[r2SCAN with spin–orbit coupling] triclinic KMnCl3·2H2O in P-1, triclinic: spin magnetization = 0.33 T
[HSE06] zircon-type holmium arsenate, O_i defect (remark: 4f levels left out): trap level E_t − E_v (−/2−) = 3.45 eV, trap depth E_c − E_t (−/2−) = 2.63 eV
[r²SCAN] Mg3InN in Pm-3m: plasma frequency ω_p = 5.03 eV, √⟨v_F²⟩ = 7.91 ×10⁵ m/s, electrical resistivity times electron MFP = 15.9 ×10⁻¹⁶ Ω m²
[r2SCAN+U] Y2MgVO6 in P21/c, (111) surface, ending in 3 O over O: calculated band gap energy at the crystal face = 1.08 eV